First-principles data

Crystal & Symmetry & System & Functional & Mean width of the phonons, as a share of their frequency, at 300 K by the Boltzmann equation in a learned potential [%] \\
\hline
Rb4PbTiO6 & C2/m & temperature: 300 & Boltzmann equation in PET-MAD, on a structure that the potential relaxed and DFT didn't & 8.17 \\
KSrSbO3 & P213 & temperature: 300 & Boltzmann equation in PET-MAD, on a structure that the potential relaxed and DFT didn't & 24.19 \\